Within DFT-r2SCAN, orthorhombic Y₃Sc in Pmmn is found to have an E_hull of 24 meV/atom, a cohesive energy of 4.07 eV atom⁻¹, a Fermi-level density of states of 0.87 per eV per atom, a γ_bare of 8.24 mJ/(mol K²) and a calculated density of 4.11 g/cm^3.

MgZrCdTl in Pmmm was studied in DFT-r2SCAN, where its E_hull equals 0.0 meV/atom, its cohesive energy equals 2.82 eV atom⁻¹, its Fermi-level density of states equals 0.38 per eV per atom, its γ_bare equals 3.56 mJ/(mol K²), its calculated density equals 8.34 g/cm^3 and its ΔEf with SOC equals -0.202 eV atom⁻¹.

tetragonal Zr₂MoAg in P4/mmm was studied in DFT-r2SCAN, where its E_hull equals 34 meV/atom, its cohesive energy equals 5.05 eV atom⁻¹, its Fermi-level density of states equals 0.83 per eV per atom, its γ_bare equals 7.80 mJ/(mol K²) and its calculated density equals 8.24 g/cm^3.

Within DFT-r2SCAN, tetragonal ZrCoAs₂ in P4/nmm is found to have an E_hull of 53 meV/atom, a cohesive energy of 4.76 eV atom⁻¹, a Fermi-level density of states of 0.30 per eV per atom, a γ_bare of 2.80 mJ/(mol K²) and a calculated density of 7.66 g/cm^3.